{"compound": "K4Ac3US8", "space_group": "#166", "method": "r2SCAN+rVV10", "U 5f PDOS per atom integrated over occupied states": 3.1, "occupied U 5f band centre relative to the VBM [eV]": -0.33, "S 3p PDOS per atom integrated over occupied states": 4.8, "occupied S 3p band centre relative to the VBM [eV]": -3.41}
{"compound": "Zr3MnCo7Ir", "space_group": "#160", "method": "r2SCAN", "Ir 5d PDOS per atom integrated over occupied states": 8.0, "barycentre of the filled part of the Ir 5d band referenced to the Fermi energy [eV]": -3.51}
{"compound": "FeInUS3", "space_group": "#63", "method": "r2SCAN", "U 5f PDOS per atom integrated over occupied states": 2.9, "barycentre of the filled part of the U 5f band referenced to the Fermi energy [eV]": -1.05, "S 3p PDOS per atom integrated over occupied states": 4.5, "barycentre of the filled part of the S 3p band referenced to the Fermi energy [eV]": -3.96}
{"compound": "Nb2BeGe", "space_group": "P21/m", "method": "r2SCAN", "Nb 4d PDOS per atom integrated over occupied states": 4.2, "barycentre of the filled part of the Nb 4d band referenced to the Fermi energy [eV]": -2.37, "Ge 4s PDOS per atom integrated over occupied states": 1.1, "barycentre of the filled part of the Ge 4s band referenced to the Fermi energy [eV]": -9.98, "Ge 4p PDOS per atom integrated over occupied states": 2.8, "barycentre of the filled part of the Ge 4p band referenced to the Fermi energy [eV]": -3.96}
{"compound": "barium diselenite", "space_group": "#15", "method": "r2SCAN+rVV10", "Ba 5p PDOS per atom integrated over occupied states": 6.0, "occupied Ba 5p band centre relative to the VBM [eV]": -10.59, "Se 4p PDOS per atom integrated over occupied states": 2.1, "occupied Se 4p band centre relative to the VBM [eV]": -4.79, "O 2p PDOS per atom integrated over occupied states": 4.9, "occupied O 2p band centre relative to the VBM [eV]": -2.56}
{"compound": "MgV4O10", "space_group": "#25", "method": "r2SCAN+U", "V 3d PDOS per atom integrated over occupied states": 2.9, "occupied V 3d band centre relative to the VBM [eV]": -4.52, "O 2p PDOS per atom integrated over occupied states": 4.8, "occupied O 2p band centre relative to the VBM [eV]": -4.17}
{"compound": "C26H8F2N4S4", "space_group": "#2", "method": "r2SCAN+rVV10", "C 2p PDOS per atom integrated over occupied states": 2.6, "occupied C 2p band centre relative to the VBM [eV]": -5.53, "H 1s PDOS per atom integrated over occupied states": 0.7, "occupied H 1s band centre relative to the VBM [eV]": -6.68, "N 2p PDOS per atom integrated over occupied states": 3.5, "occupied N 2p band centre relative to the VBM [eV]": -4.04}
{"compound": "PtZn6Ga12", "space_group": "#148", "method": "r2SCAN", "Ga 4p PDOS per atom integrated over occupied states": 2.3, "barycentre of the filled part of the Ga 4p band referenced to the Fermi energy [eV]": -3.92}
{"compound": "La3CoPd", "space_group": "#14", "method": "r2SCAN", "La 5d PDOS per atom integrated over occupied states": 2.3, "barycentre of the filled part of the La 5d band referenced to the Fermi energy [eV]": -1.74, "La 4f PDOS per atom integrated over occupied states": 0.2, "barycentre of the filled part of the La 4f band referenced to the Fermi energy [eV]": -1.55, "Co 3d PDOS per atom integrated over occupied states": 7.9, "barycentre of the filled part of the Co 3d band referenced to the Fermi energy [eV]": -1.63}
{"compound": "NaH3As2O7", "space_group": "#12", "method": "r2SCAN", "H 1s PDOS per atom integrated over occupied states": 0.3, "occupied H 1s band centre relative to the VBM [eV]": -6.23, "As 4s PDOS per atom integrated over occupied states": 0.6, "occupied As 4s band centre relative to the VBM [eV]": -9.23, "As 4p PDOS per atom integrated over occupied states": 1.2, "occupied As 4p band centre relative to the VBM [eV]": -5.07}
{"compound": "orthorhombic Dy2TiO5", "method": "r2SCAN", "Dy 5d PDOS per atom integrated over occupied states": 1.2, "occupied Dy 5d band centre relative to the VBM [eV]": -2.40, "Ti 3d PDOS per atom integrated over occupied states": 2.0, "occupied Ti 3d band centre relative to the VBM [eV]": -2.98, "O 2p PDOS per atom integrated over occupied states": 4.9, "occupied O 2p band centre relative to the VBM [eV]": -1.89}
{"compound": "CuAuGa4", "space_group": "#123", "method": "r2SCAN", "Cu 3d PDOS per atom integrated over occupied states": 9.6, "barycentre of the filled part of the Cu 3d band referenced to the Fermi energy [eV]": -4.03, "Au 5d PDOS per atom integrated over occupied states": 9.5, "barycentre of the filled part of the Au 5d band referenced to the Fermi energy [eV]": -5.73, "Ga 4s PDOS per atom integrated over occupied states": 1.2, "barycentre of the filled part of the Ga 4s band referenced to the Fermi energy [eV]": -6.45}
{"compound": "Nb2Ir2InSb", "space_group": "#122", "method": "r2SCAN", "Nb 4d PDOS per atom integrated over occupied states": 4.1, "occupied Nb 4d band centre relative to the VBM [eV]": -2.37, "Ir 5d PDOS per atom integrated over occupied states": 8.0, "occupied Ir 5d band centre relative to the VBM [eV]": -3.23, "In 5s PDOS per atom integrated over occupied states": 1.1, "occupied In 5s band centre relative to the VBM [eV]": -6.12}
{"compound": "Na3InU3Se8", "space_group": "#166", "method": "r2SCAN+rVV10", "Se 4p PDOS per atom integrated over occupied states": 4.6, "barycentre of the filled part of the Se 4p band referenced to the Fermi energy [eV]": -3.21}
{"compound": "Ti5Pt3", "space_group": "#193", "method": "r2SCAN", "Ti 3d PDOS per atom integrated over occupied states": 2.9, "barycentre of the filled part of the Ti 3d band referenced to the Fermi energy [eV]": -1.84, "Pt 5d PDOS per atom integrated over occupied states": 8.8, "barycentre of the filled part of the Pt 5d band referenced to the Fermi energy [eV]": -4.31}
{"compound": "CsPbFe2Br8", "space_group": "#8", "method": "r2SCAN+U+rVV10", "Cs 5p PDOS per atom integrated over occupied states": 6.0, "occupied Cs 5p band centre relative to the VBM [eV]": -7.25, "Pb 6s PDOS per atom integrated over occupied states": 2.0, "occupied Pb 6s band centre relative to the VBM [eV]": -6.86, "Pb 6p PDOS per atom integrated over occupied states": 1.4, "Fe 3d PDOS per atom integrated over occupied states": 6.1}
{"compound": "monoclinic potassium dihydrogen phosphate", "space_group": "#4", "method": "r2SCAN", "O 2p PDOS per atom integrated over occupied states": 5.1, "occupied O 2p band centre relative to the VBM [eV]": -2.62}
{"compound": "Rb3PrNd2S6", "space_group": "#12", "method": "r2SCAN+rVV10", "Rb 4p PDOS per atom integrated over occupied states": 6.0, "occupied Rb 4p band centre relative to the VBM [eV]": -9.91, "Pr 5d PDOS per atom integrated over occupied states": 1.8, "Nd 5d PDOS per atom integrated over occupied states": 1.8, "S 3p PDOS per atom integrated over occupied states": 4.9, "occupied S 3p band centre relative to the VBM [eV]": -1.19}
{"compound": "SrCa2Cu6", "space_group": "#191", "method": "r2SCAN", "Cu 3d PDOS per atom integrated over occupied states": 9.9, "barycentre of the filled part of the Cu 3d band referenced to the Fermi energy [eV]": -2.99}
{"compound": "La2Pd5Sn3", "space_group": "#72", "method": "r2SCAN", "Sn 5s PDOS per atom integrated over occupied states": 1.4, "barycentre of the filled part of the Sn 5s band referenced to the Fermi energy [eV]": -7.88, "Sn 5p PDOS per atom integrated over occupied states": 2.7, "barycentre of the filled part of the Sn 5p band referenced to the Fermi energy [eV]": -3.03}
{"compound": "Er3Au3Sb4", "space_group": "#220", "method": "r2SCAN", "Er 5d PDOS per atom integrated over occupied states": 2.1, "occupied Er 5d band centre relative to the VBM [eV]": -2.70, "Au 5d PDOS per atom integrated over occupied states": 9.6, "occupied Au 5d band centre relative to the VBM [eV]": -5.32, "Sb 5s PDOS per atom integrated over occupied states": 1.6, "occupied Sb 5s band centre relative to the VBM [eV]": -9.27}
{"compound": "CaIr2Zn5", "space_group": "#71", "method": "r2SCAN", "Ir 5d PDOS per atom integrated over occupied states": 8.7, "barycentre of the filled part of the Ir 5d band referenced to the Fermi energy [eV]": -2.41, "Zn 3d PDOS per atom integrated over occupied states": 10, "barycentre of the filled part of the Zn 3d band referenced to the Fermi energy [eV]": -7.23}
{"compound": "Ag2BiGeSe4", "space_group": "Pmn21", "method": "r2SCAN+rVV10", "Ag 4d PDOS per atom integrated over occupied states": 9.8, "barycentre of the filled part of the Ag 4d band referenced to the Fermi energy [eV]": -4.48, "Bi 6s PDOS per atom integrated over occupied states": 2.0, "barycentre of the filled part of the Bi 6s band referenced to the Fermi energy [eV]": -11.29, "Bi 6p PDOS per atom integrated over occupied states": 2.6, "barycentre of the filled part of the Bi 6p band referenced to the Fermi energy [eV]": -3.60}
{"compound": "Sc6FeAs2", "space_group": "P-62m", "method": "r2SCAN", "As 4p PDOS per atom integrated over occupied states": 4.1, "barycentre of the filled part of the As 4p band referenced to the Fermi energy [eV]": -3.54}
{"compound": "Y4BiSb2As", "space_group": "#10", "method": "r2SCAN+rVV10", "Y 4d PDOS per atom integrated over occupied states": 2.0, "Bi 6s PDOS per atom integrated over occupied states": 1.6, "barycentre of the filled part of the Bi 6s band referenced to the Fermi energy [eV]": -10.89, "Bi 6p PDOS per atom integrated over occupied states": 3.8, "barycentre of the filled part of the Bi 6p band referenced to the Fermi energy [eV]": -2.25, "Sb 5s PDOS per atom integrated over occupied states": 1.5}
{"compound": "ZnMnAs2O7", "space_group": "P21/c", "method": "r2SCAN+U", "As 4p PDOS per atom integrated over occupied states": 1.2, "occupied As 4p band centre relative to the VBM [eV]": -6.27, "O 2p PDOS per atom integrated over occupied states": 5.1, "occupied O 2p band centre relative to the VBM [eV]": -3.92}
{"compound": "Pr2SiO4(CN2)", "space_group": "P-1", "method": "r2SCAN", "O 2p PDOS per atom integrated over occupied states": 5.0, "occupied O 2p band centre relative to the VBM [eV]": -3.06, "N 2p PDOS per atom integrated over occupied states": 3.9, "occupied N 2p band centre relative to the VBM [eV]": -2.83}
{"compound": "NaTlPuBr6", "space_group": "#163", "method": "r2SCAN+U", "Tl 6s PDOS per atom integrated over occupied states": 2.0, "occupied Tl 6s band centre relative to the VBM [eV]": -3.43, "Tl 6p PDOS per atom integrated over occupied states": 0.7, "Pu 6d PDOS per atom integrated over occupied states": 2.3, "Pu 5f PDOS per atom integrated over occupied states": 4.9, "occupied Pu 5f band centre relative to the VBM [eV]": -2.23}
{"compound": "Na6BeS4", "space_group": "#186", "method": "r2SCAN", "S 3p PDOS per atom integrated over occupied states": 5.2, "occupied S 3p band centre relative to the VBM [eV]": -1.17}
{"compound": "C10H6Br2Cl2CuF2N2", "space_group": "#14", "method": "r2SCAN+rVV10", "H 1s PDOS per atom integrated over occupied states": 0.6, "occupied H 1s band centre relative to the VBM [eV]": -6.42, "Br 4p PDOS per atom integrated over occupied states": 5.0, "occupied Br 4p band centre relative to the VBM [eV]": -2.88, "Cl 3p PDOS per atom integrated over occupied states": 5.6, "occupied Cl 3p band centre relative to the VBM [eV]": -1.64}
{"compound": "ZrNi4Ge2", "space_group": "#136", "method": "r2SCAN", "Ge 4p PDOS per atom integrated over occupied states": 3.2, "barycentre of the filled part of the Ge 4p band referenced to the Fermi energy [eV]": -4.11}
{"compound": "WFe2Pt", "space_group": "#119", "method": "r2SCAN", "W 5d PDOS per atom integrated over occupied states": 5.0, "barycentre of the filled part of the W 5d band referenced to the Fermi energy [eV]": -3.37, "Fe 3d PDOS per atom integrated over occupied states": 6.7, "barycentre of the filled part of the Fe 3d band referenced to the Fermi energy [eV]": -2.74, "Pt 5d PDOS per atom integrated over occupied states": 8.8, "barycentre of the filled part of the Pt 5d band referenced to the Fermi energy [eV]": -4.74}